Simulation summary

formula	method	remark	result	measured
AlGaN$_{2}$(010) [wurtzite (10-10)] covered by Ti$_{6}$O(10-10)	r2SCAN+rVV10 with HSE06 band edges	this method failed a lab check: a barrier's change between two metals on one substrate	E$_{c}$ − E$_{F}$ at the interface 1.51 eV; E$_{F}$ − E$_{v}$ at the interface 2.87 eV	-
GaP(110) covered by Ta$_{2}$C(01-11)	r2SCAN+rVV10 with HSE06 band edges	this method failed a lab check: a barrier's change between two metals on one substrate	E$_{c}$ − E$_{F}$ at the interface 0.71 eV; E$_{F}$ − E$_{v}$ at the interface 1.51 eV	-
4H-SiC with an amorphous Al$_{2}$O$_{3}$ overlayer	r2SCAN with hybrid band edges	a learned potential made the glass; this method failed a lab check: barrier for electrons	conduction band offset (insulator relative to the semiconductor) 0.699 eV	the interface of SiC with Al2O3 (amorphous): conduction band offset = 1.7 eV (Al2O3's edge is the higher, film, SiC is 4H polytype)
Ga$_{2}$AsSb(110)/Ag interface	r2SCAN with HSE06 band edges	this method failed a lab check: a barrier's change between two contacts on one III–V crystal; this method failed a lab check: a barrier's change between two nitrides or other such compounds on Si or Ge	E$_{c}$ − E$_{F}$ at the interface 0.22 eV; E$_{F}$ − E$_{v}$ at the interface 0.19 eV	-